Simulation summary

tetragonal NbRuCo2 (P4/mmm) / r²SCAN / density of states N(E) averaged over approximately E_F ± 0.2 eV 0.902 states/eV per atom / Fermi-surface average of v_F 3.547 10⁵ m/s / polarization-averaged intraband plasma energy 5.347 eV / ab-plane unscreened plasma frequency 5.121 eV / intraband plasma energy for polarisation parallel to the c axis 5.772 eV / product of resistivity and electron mean free path, averaged over directions 7.280 10⁻¹⁶ Ω m²
C15 Laves phase TaV2, ε_biax = +1% in the (001) plane / LDA / density of states N(E) averaged over approximately E_F ± 0.2 eV 1.236 states/eV per atom / total energy per atom referenced to zero strain 1.721 meV atom⁻¹ / average in-plane stress (tensile positive) 2.164 GPa
monoclinic ZrSnTe4 (P2/m) / optB88-vdW / density of states N(E) averaged over approximately E_F ± 0.2 eV 0.468 states/eV per atom
trigonal SrZn2Sb2 (P-3m1) / MS2 (remark: doubtful) / density of states N(E) averaged over approximately E_F ± 0.2 eV 0.036 states/eV per atom
LaCu2 (P6/mmm), +2.4% uniaxial strain along [0001], other dimensions held / r²SCAN / density of states N(E) averaged over approximately E_F ± 0.2 eV 0.600 states/eV per atom / Fermi-surface average of v_F 5.559 10⁵ m/s / polarization-averaged intraband plasma energy 5.168 eV / ab-plane unscreened plasma frequency 5.560 eV / intraband plasma energy for polarisation parallel to the c axis 4.275 eV / product of resistivity and electron mean free path, averaged over directions 11.55 10⁻¹⁶ Ω m²
B2 CuSc / PBE / density of states N(E) averaged over approximately E_F ± 0.2 eV 0.692 states/eV per atom / Fermi-surface average of v_F 4.810 10⁵ m/s
tetragonal ZrTa2C3 (I4/mmm) / RPBE / density of states N(E) averaged over approximately E_F ± 0.2 eV 0.306 states/eV per atom
L12 Pt3Sn, +2% (001) biaxial strain, out-of-plane dimension fixed / r2SCAN+SOC / density of states N(E) averaged over approximately E_F ± 0.2 eV 0.291 states/eV per atom / Fermi-surface average of v_F 2.639 10⁵ m/s / total energy per atom referenced to zero strain 18.18 meV atom⁻¹ / average in-plane stress (tensile positive) 8.448 GPa